{"compound": "WTeS on PtSe2", "method": "r2SCAN+rVV10 with HSE06 band edges", "electron barrier from the lower sheet into the upper [eV]": -0.261}
{"compound": "PbBi2Te4 on In2Se3-up", "method": "r2SCAN+rVV10 with HSE06 band edges", "electron barrier from the lower sheet into the upper [eV]": 0.281}
{"compound": "HfSeS on Mo0.25W0.75Se2", "method": "r2SCAN+rVV10 with HSE06 band edges", "electron barrier from the lower sheet into the upper [eV]": -1.10}
{"compound": "CdCl2 on CdPSe3", "method": "r2SCAN+rVV10 with HSE06 band edges", "electron barrier from the lower sheet into the upper [eV]": 0.263}
{"compound": "ZrSe2/GaSe bilayer", "method": "r2SCAN+rVV10 with HSE06 band edges", "electron barrier from the lower sheet into the upper [eV]": -1.511}